DFT results

Formula; Space group; Functional; Remark; Result; experiment
Cu₅Sn₄ alloyed with Ag at 7 of 15 Cu positions and Sb at 4 of 12 Sn positions; -; DFT (r2SCAN); it fails the test of stability; "volume change on forming from the elements -3.45 %; heat of formation 0.0390 eV/atom; energy above competing phases 0.069 eV/atom"; -
PTi₂; No. 189; DFT (r2SCAN); -; "energy above hull 13 meV/atom; cohesive energy 5.40 eV/atom; states at Fermi level 0.90 per eV per atom; unenhanced Sommerfeld coefficient 6.36 mJ/(mol K²); density 4.77 g/cm³"; PTi2 (phase not stated): density 4.67 g/cm³ (X-ray)
Ni4Ag2Si7; C2/m; DFT (r2SCAN); -; "energy above hull 36 meV/atom; cohesive energy 4.67 eV/atom; states at Fermi level 0.15 per eV per atom; unenhanced Sommerfeld coefficient 4.4 mJ/(mol K²); density 5.97 g/cm³"; -
CHf₃N₃Ti; No. 221; PBEsol+DMFT; -; electronic heat capacity coefficient γ 7.616 mJ/(mol K²); -